According to r2SCAN+rVV10, the SrTl(111)/NdBO3(011) interface (remark: this method failed a lab check: work of separation) has a work per unit area to separate the interface into two free surfaces of 1.27 J/m^2.